Simulation summary

| Crystal | Space group | Theory | Remark | Result |
|---|---|---|---|---|
| Ga<sub>5</sub>La<sub>3</sub>O<sub>14</sub>Sn | #150 | r2SCAN | has imaginary modes | minimum phonon frequency (negative if imaginary) -20 cm^-1; maximum phonon wavenumber 756 cm^-1 |
| Cl<sub>4</sub>FInK<sub>2</sub> | #123 | r²SCAN+rVV10 | has imaginary modes | minimum phonon frequency (negative if imaginary) -35 cm^-1; maximum phonon wavenumber 518 cm^-1; zone-center wavenumber ν<sub>LO</sub> of the highest longitudinal mode 518 cm^-1 |
| MnNbO<sub>6</sub>Zr | #102 | r²SCAN+U | has imaginary modes | minimum phonon frequency (negative if imaginary) -72 cm^-1; maximum phonon wavenumber 786 cm^-1 |
| Ag<sub>3</sub>BiS<sub>3</sub> | #161 | r2SCAN | has imaginary modes | minimum phonon frequency (negative if imaginary) -9 cm^-1; maximum phonon wavenumber 312 cm^-1 |